Formula & Symmetry & Functional & Result \\
\hline
BaBiO(BO$_3$) & Pnma & r²SCAN & principal component of the electric field gradient at the barium site -4.77 ×10²¹ V/m²; quadrupole asymmetry parameter for barium 0.37; unsigned quadrupole coupling constant (QCC) of Ba 27.2 MHz; highest NQR transition frequency for Ba 13.9 MHz; principal component of the electric field gradient at the bismuth site -97.2 ×10²¹ V/m²; quadrupole asymmetry parameter for bismuth 0.29 \\
C$_{15}$H$_{13}$FN$_2$S & P-1 & r²SCAN+rVV10 & principal component of the electric field gradient at the sulfur site -27.0 ×10²¹ V/m²; quadrupole asymmetry parameter for sulfur 0.64; unsigned quadrupole coupling constant (QCC) of S 45.3 MHz; highest NQR transition frequency for S 24.2 MHz; principal component of the electric field gradient at the fluorine site 27.2 ×10²¹ V/m²; quadrupole asymmetry parameter for fluorine 0.17 \\
chalcopyrite BeSnN$_2$ & - & r²SCAN & principal component of the electric field gradient at the nitrogen site -4.21 ×10²¹ V/m²; quadrupole asymmetry parameter for nitrogen 0.21; unsigned quadrupole coupling constant (QCC) of N 2.08 MHz; highest NQR transition frequency for N 1.67 MHz \\
K$_2$CuMnBr$_6$ & I4/m & r²SCAN+U+rVV10 & principal component of the electric field gradient at the potassium site -0.56 ×10²¹ V/m²; quadrupole asymmetry parameter for potassium 0.00; unsigned quadrupole coupling constant (QCC) of K 0.823 MHz; highest NQR transition frequency for K 0.412 MHz; principal component of the electric field gradient at the copper site -9.04 ×10²¹ V/m²; quadrupole asymmetry parameter for copper 0.00 \\
CaInGaSn & Pmmm & r²SCAN & principal component of the electric field gradient at the calcium site -0.45 ×10²¹ V/m²; quadrupole asymmetry parameter for calcium 0.09; unsigned quadrupole coupling constant (QCC) of Ca 0.445 MHz; highest NQR transition frequency for Ca 0.095 MHz; principal component of the electric field gradient at the indium site 4.28 ×10²¹ V/m²; quadrupole asymmetry parameter for indium 0.64 \\
Ba2AgZn & P4/mmm & r²SCAN & principal component of the electric field gradient at the zinc site -0.62 ×10²¹ V/m²; quadrupole asymmetry parameter for zinc 0.00; unsigned quadrupole coupling constant (QCC) of Zn 1.84 MHz; highest NQR transition frequency for Zn 0.551 MHz \\
Hf$_2$Si (dihafnium silicide) & P6$_3$/mmc & r²SCAN & principal component of the electric field gradient at the silicon site 0.98 ×10²¹ V/m²; quadrupole asymmetry parameter for silicon 0.00 \\
Sr$_2$MgRhO$_6$ & I4/m & r²SCAN & principal component of the electric field gradient at the strontium site -2.76 ×10²¹ V/m²; quadrupole asymmetry parameter for strontium 0.00; unsigned quadrupole coupling constant (QCC) of Sr 20.3 MHz; highest NQR transition frequency for Sr 3.39 MHz; principal component of the electric field gradient at the magnesium site 0.161 ×10²¹ V/m²; quadrupole asymmetry parameter for magnesium 0.01 \\
ordered Hf$_{0.75}$Ti$_{0.25}$Sb$_{0.5}$As$_{0.5}$ & P3m1 & r²SCAN & principal component of the electric field gradient at the titanium site -1.45 ×10²¹ V/m²; quadrupole asymmetry parameter for titanium 0.00; unsigned quadrupole coupling constant (QCC) of Ti 8.65 MHz; highest NQR transition frequency for Ti 1.85 MHz \\
CaRu$_3$B$_2$ & P6/mmm & r²SCAN & principal component of the electric field gradient at the calcium site 5.29 ×10²¹ V/m²; quadrupole asymmetry parameter for calcium 0.00; unsigned quadrupole coupling constant (QCC) of Ca 5.22 MHz; highest NQR transition frequency for Ca 1.12 MHz; principal component of the electric field gradient at the ruthenium site 9.42 ×10²¹ V/m²; quadrupole asymmetry parameter for ruthenium 0.90 \\
InWO$_4$F & C2/m & r²SCAN & principal component of the electric field gradient at the indium site 3.59 ×10²¹ V/m²; quadrupole asymmetry parameter for indium 0.17; unsigned quadrupole coupling constant (QCC) of In 67.0 MHz; highest NQR transition frequency for In 11.1 MHz; principal component of the electric field gradient at the tungsten site -4.05 ×10²¹ V/m²; quadrupole asymmetry parameter for tungsten 0.37 \\
C$_{12}$H$_{12}$F$_6$N$_2$O$_4$Si & P2$_1$/c & r²SCAN+rVV10 & principal component of the electric field gradient at the nitrogen site 1.95 ×10²¹ V/m²; quadrupole asymmetry parameter for nitrogen 0.66; unsigned quadrupole coupling constant (QCC) of N 0.964 MHz; highest NQR transition frequency for N 0.882 MHz; principal component of the electric field gradient at the silicon site 1.48 ×10²¹ V/m²; quadrupole asymmetry parameter for silicon 0.95 \\
LaSc3(BO3)4 & C2/c & r²SCAN & principal component of the electric field gradient at the lanthanum site -6.58 ×10²¹ V/m²; quadrupole asymmetry parameter for lanthanum 0.52; unsigned quadrupole coupling constant (QCC) of La 32.8 MHz; highest NQR transition frequency for La 6.83 MHz \\
Rh$_4$CuAl$_5$ & P4/mmm & r²SCAN & principal component of the electric field gradient at the copper site -1.35 ×10²¹ V/m²; quadrupole asymmetry parameter for copper 0.00; unsigned quadrupole coupling constant (QCC) of Cu 7.16 MHz; highest NQR transition frequency for Cu 3.58 MHz \\
PdPt3Ga2 & Pmc21 & r²SCAN & principal component of the electric field gradient at the palladium site -4.34 ×10²¹ V/m²; quadrupole asymmetry parameter for palladium 0.45; unsigned quadrupole coupling constant (QCC) of Pd 69.3 MHz; highest NQR transition frequency for Pd 20.1 MHz \\
post-perovskite calcium ruthenium trioxide & - & r²SCAN & principal component of the electric field gradient at the calcium site 0.191 ×10²¹ V/m²; quadrupole asymmetry parameter for calcium 0.67; unsigned quadrupole coupling constant (QCC) of Ca 0.189 MHz; highest NQR transition frequency for Ca 0.039 MHz; principal component of the electric field gradient at the ruthenium site 12.9 ×10²¹ V/m²; quadrupole asymmetry parameter for ruthenium 0.05 \\
BaAg$_6$As$_2$ & P4/mmm & r²SCAN & principal component of the electric field gradient at the barium site 1.43 ×10²¹ V/m²; quadrupole asymmetry parameter for barium 0.00; unsigned quadrupole coupling constant (QCC) of Ba 8.15 MHz; highest NQR transition frequency for Ba 4.08 MHz; principal component of the electric field gradient at the arsenic site 19.8 ×10²¹ V/m²; quadrupole asymmetry parameter for arsenic 0.00 \\
LiBaPuO$_5$ & C2/c & r²SCAN+U & principal component of the electric field gradient at the lithium site 0.074 ×10²¹ V/m²; quadrupole asymmetry parameter for lithium 0.77; unsigned quadrupole coupling constant (QCC) of Li 0.071 MHz; highest NQR transition frequency for Li 0.039 MHz; principal component of the electric field gradient at the barium site 20.6 ×10²¹ V/m²; quadrupole asymmetry parameter for barium 0.18 \\
ScTiNi$_4$Ga$_2$ & P-6m2 & r²SCAN & principal component of the electric field gradient at the scandium site -2.74 ×10²¹ V/m²; quadrupole asymmetry parameter for scandium 0.00; unsigned quadrupole coupling constant (QCC) of Sc 14.6 MHz; highest NQR transition frequency for Sc 3.12 MHz; principal component of the electric field gradient at the titanium site -3.37 ×10²¹ V/m²; quadrupole asymmetry parameter for titanium 0.00 \\
SrZn(SO$_4$)$_2$ & R-3 & r²SCAN & principal component of the electric field gradient at the strontium site 2.01 ×10²¹ V/m²; quadrupole asymmetry parameter for strontium 0.00; unsigned quadrupole coupling constant (QCC) of Sr 14.8 MHz; highest NQR transition frequency for Sr 2.47 MHz; principal component of the electric field gradient at the zinc site -0.93 ×10²¹ V/m²; quadrupole asymmetry parameter for zinc 0.00 \\
La$_2$CuSbS$_5$ & Ima2 & r²SCAN & principal component of the electric field gradient at the copper site -4.60 ×10²¹ V/m²; quadrupole asymmetry parameter for copper 0.07; unsigned quadrupole coupling constant (QCC) of Cu 24.5 MHz; highest NQR transition frequency for Cu 12.3 MHz; principal component of the electric field gradient at the antimony site -23.2 ×10²¹ V/m²; quadrupole asymmetry parameter for antimony 0.20 \\
Cr$_2$RhB$_2$ & Immm & r²SCAN & principal component of the electric field gradient at the boron site -0.49 ×10²¹ V/m²; quadrupole asymmetry parameter for boron 0.07; unsigned quadrupole coupling constant (QCC) of B 0.478 MHz; highest NQR transition frequency for B 0.239 MHz \\
Sr$_2$GaSbSe$_5$ & Cmc2$_1$ & r²SCAN+rVV10 & principal component of the electric field gradient at the gallium site -3.33 ×10²¹ V/m²; quadrupole asymmetry parameter for gallium 0.46; unsigned quadrupole coupling constant (QCC) of Ga 13.8 MHz; highest NQR transition frequency for Ga 7.12 MHz; principal component of the electric field gradient at the antimony site -10.0 ×10²¹ V/m²; quadrupole asymmetry parameter for antimony 0.07 \\
Y$_2$Al$_2$Sn & P4/mbm & r²SCAN & principal component of the electric field gradient at the yttrium site -7.99 ×10²¹ V/m²; quadrupole asymmetry parameter for yttrium 0.61; principal component of the electric field gradient at the aluminum site 2.40 ×10²¹ V/m²; quadrupole asymmetry parameter for aluminum 0.88; unsigned quadrupole coupling constant (QCC) of Al 8.51 MHz; highest NQR transition frequency for Al 2.29 MHz \\
La$_4$NiSe$_3$ & P2/c & r²SCAN+rVV10 & principal component of the electric field gradient at the nickel site 11.3 ×10²¹ V/m²; quadrupole asymmetry parameter for nickel 0.01; unsigned quadrupole coupling constant (QCC) of Ni 44.1 MHz; highest NQR transition frequency for Ni 22.1 MHz \\
RhPt$_3$ & P4/mmm & r²SCAN & principal component of the electric field gradient at the rhodium site -1.47 ×10²¹ V/m²; quadrupole asymmetry parameter for rhodium 0.00 \\
Hf$_4$C$_2$Sb & Cmcm & r²SCAN & principal component of the electric field gradient at the carbon site -0.64 ×10²¹ V/m²; quadrupole asymmetry parameter for carbon 0.00; principal component of the electric field gradient at the antimony site -11.7 ×10²¹ V/m²; quadrupole asymmetry parameter for antimony 0.47; unsigned quadrupole coupling constant (QCC) of Sb 153 MHz; highest NQR transition frequency for Sb 44.1 MHz \\
NaSn2(AsO4)3 & R-3c & r²SCAN & principal component of the electric field gradient at the sodium site -0.91 ×10²¹ V/m²; quadrupole asymmetry parameter for sodium 0.00; unsigned quadrupole coupling constant (QCC) of Na 2.30 MHz; highest NQR transition frequency for Na 1.15 MHz; principal component of the electric field gradient at the tin site 0.076 ×10²¹ V/m²; quadrupole asymmetry parameter for tin 0.00 \\
BaIr$_2$Si$_2$ & I4/mmm & r²SCAN & principal component of the electric field gradient at the barium site -12.1 ×10²¹ V/m²; quadrupole asymmetry parameter for barium 0.00; unsigned quadrupole coupling constant (QCC) of Ba 68.8 MHz; highest NQR transition frequency for Ba 34.4 MHz; principal component of the electric field gradient at the silicon site 1.48 ×10²¹ V/m²; quadrupole asymmetry parameter for silicon 0.00 \\
Ti$_2$CoIr$_9$ & P4/mmm & r²SCAN & principal component of the electric field gradient at the titanium site -0.35 ×10²¹ V/m²; quadrupole asymmetry parameter for titanium 0.00; unsigned quadrupole coupling constant (QCC) of Ti 2.11 MHz; highest NQR transition frequency for Ti 0.451 MHz; principal component of the electric field gradient at the cobalt site -2.37 ×10²¹ V/m²; quadrupole asymmetry parameter for cobalt 0.00 \\
Ca$_2$Au$_3$ & Immm & r²SCAN & principal component of the electric field gradient at the calcium site -1.59 ×10²¹ V/m²; quadrupole asymmetry parameter for calcium 0.86; unsigned quadrupole coupling constant (QCC) of Ca 1.56 MHz; highest NQR transition frequency for Ca 0.309 MHz \\
NaPb$_2$RhO$_6$ & R3 & r²SCAN & principal component of the electric field gradient at the sodium site 0.55 ×10²¹ V/m²; quadrupole asymmetry parameter for sodium 0.00; unsigned quadrupole coupling constant (QCC) of Na 1.38 MHz; highest NQR transition frequency for Na 0.690 MHz; principal component of the electric field gradient at the rhodium site -0.49 ×10²¹ V/m²; quadrupole asymmetry parameter for rhodium 0.00 \\